DFT results

crystal; symmetry; functional; volumetric mass density [g/cm³]; energy above the convex hull of competing phases [meV/atom]; cohesion energy [eV atom⁻¹]; DOS at the Fermi level [per eV per atom]
Ti3Mo3B4; Amm2; r2SCAN meta-GGA; 6.98; 17; 6.28; 0.35